Computed values

We ran r²SCAN with HSE06 band edges on Mg on Ga's site in orthorhombic LaGaO3 in Pnma (in the growth that favours it most) and found that its formation energy at the VBM for charge state +1 is 1.06 eV, its formation energy at the VBM for charge state 0 is 1.40 eV and its formation energy at the VBM for charge state -1 is 2.06 eV.
We ran r2SCAN meta-GGA on CsCu5S3 in Pmma and found that its EFG V_zz (Cs) is 8.72 ×10²¹ V/m², its Cs quadrupolar asymmetry parameter η_Q is 0.12, its absolute value of the nuclear quadrupole coupling constant of cesium is 0.723 MHz and its highest Cs NQR frequency is 0.155 MHz.
We ran PBEsol+DMFT at 600 K with a fixed double counting on TaRu2 in #62 and found that its DMFT magnetic-ion character of the band-edge states (lesser of the two edge values, 0 if there is no gap or a broad band defines it) is 0.00 %.
We ran r²SCAN+rVV10 on C8H20Cu3N2O14P4 in #2 and found that its energy above the hull (EAH) is 164 meV/atom, its E_coh is 4.48 eV per atom and its theoretical density is 2.41 g/cm³.